Simulation summary

MoW2TaB4 (space group Pmm2, No. 25) was studied in DFT (r2SCAN), where its elastic constant (C44) equals 239 GPa, its elastic constant (C55) equals 213 GPa and its elastic constant (C66) equals 268 GPa. Within DFT (r2SCAN), Co2Mg3Y4 (space group P2/m, No. 10) is found to have an elastic constant (C11) of 67.4 GPa, an elastic constant (C12) of 36.1 GPa, an elastic constant (C13) of 36.7 GPa, an elastic constant (C22) of 74.2 GPa, an elastic constant (C23) of 37.1 GPa and an elastic constant (C33) of 63.1 GPa. ordered Mg0.6Hg0.4Se (space group I-4m2, No. 119) was studied in r2SCAN+rVV10 and r2SCAN, where its elastic constant (C11) equals 77.3 GPa, its elastic constant (C12) equals 32.7 GPa, its elastic constant (C13) equals 46.2 GPa, its elastic constant (C33) equals 60.4 GPa, its elastic constant (C44) equals 22.3 GPa and its elastic constant (C66) equals 8.9 GPa. AuSbTe (space group P21/c, No. 14) was studied in r2SCAN+rVV10, where its elastic constant (C46) equals -6.9 GPa. Al4PtY (space group Cmcm, No. 63) was studied in DFT (r2SCAN), where its elastic constant (C11) equals 186 GPa, its elastic constant (C12) equals 51.9 GPa, its elastic constant (C13) equals 84.7 GPa, its elastic constant (C22) equals 213 GPa, its elastic constant (C23) equals 59.0 GPa and its elastic constant (C33) equals 144 GPa. Within r2SCAN+rVV10, C12H10CdN2O8 (space group P2/c, No. 13) is found to have an elastic constant (C11) of 58.0 GPa, an elastic constant (C12) of 29.9 GPa, an elastic constant (C13) of 15.1 GPa, an elastic constant (C22) of 28.9 GPa, an elastic constant (C23) of 14.0 GPa and an elastic constant (C33) of 36.9 GPa. Within r2SCAN+rVV10, C12H22N10O8 (space group P-1) is found to have an elastic constant (C44) of 5.7 GPa, an elastic constant (C55) of 8.6 GPa, an elastic constant (C66) of 14.7 GPa, an elastic constant (C14) of 0.5 GPa, an elastic constant (C15) of 7.0 GPa and an elastic constant (C16) of 4.6 GPa. Within r2SCAN+U, ScGa2MoO6 (space group C2/c) is found to have an elastic constant (C44) of 79.9 GPa, an elastic constant (C55) of 67.0 GPa, an elastic constant (C66) of 63.6 GPa, an elastic constant (C15) of -2.6 GPa, an elastic constant (C25) of 8.4 GPa and an elastic constant (C35) of 1.1 GPa. Within DFT (r2SCAN), Cu8CaP4 (space group I4/m, No. 87) (remark: elastically unstable) is found to have an elastic constant (C11) of 120 GPa, an elastic constant (C12) of 119 GPa, an elastic constant (C13) of 61.7 GPa, an elastic constant (C33) of 159 GPa, an elastic constant (C44) of 31.8 GPa and an elastic constant (C66) of 9.5 GPa. Within DFT (r2SCAN), NiLiN (space group Pmc21, No. 26) is found to have an elastic constant (C11) of 671 GPa, an elastic constant (C12) of 16.5 GPa, an elastic constant (C13) of 17.9 GPa, an elastic constant (C22) of 36.1 GPa, an elastic constant (C23) of 30.4 GPa and an elastic constant (C33) of 51.7 GPa. Au9Pt2Pd (space group P4/mmm, No. 123) was studied in DFT (r2SCAN), where its elastic constant (C11) equals 188 GPa, its elastic constant (C12) equals 161 GPa, its elastic constant (C13) equals 162 GPa, its elastic constant (C33) equals 189 GPa, its elastic constant (C44) equals 29.2 GPa and its elastic constant (C66) equals 30.4 GPa. LaCa2Si4 (space group Immm, No. 71) was studied in DFT (r2SCAN), where its elastic constant (C44) equals 47.4 GPa, its elastic constant (C55) equals 41.0 GPa and its elastic constant (C66) equals 66.1 GPa.